DFT results

When CrSb2F12 (No. 2) is calculated with r²SCAN+rVV10, the conventional cell volume (15 atoms) is 194.7 Å³ and the volume per atom is 12.98 Å³. When CoPd7Ga4 (Pm) is calculated with r2SCAN meta-GGA, the conventional cell volume is 172.3 Å³ and the number of formula units Z is 1. When LiLa5Si4ON10 (No. 1) is calculated with r2SCAN meta-GGA, the conventional cell volume is 287.7 Å³ and the number of formula units Z is 1. We ran HISS on full-Heusler NbRu2Ga and found that its conventional cell volume (Z = 4) is 228.3 Å³. When AgMg4V3O12 (No. 122) is calculated with r2SCAN meta-GGA, the conventional cell volume is 912.8 Å³ and the number of atoms in the cell is 80. We ran r²SCAN+rVV10 on BaMg2N2 (No. 164) and found that its conventional cell volume (5 atoms) is 77.75 Å³ and its volume per atom is 15.55 Å³. We ran PET-OMat-S (machine-learned potential) on Ga3N2As (No. 146) and found that its conventional cell volume (hexagonal axes, Z = 6) is 550.0 Å³. When In4GaAsSb4 (No. 44) is calculated with optPBE-vdW, the conventional cell volume is 684.4 Å³ and the number of formula units Z is 2.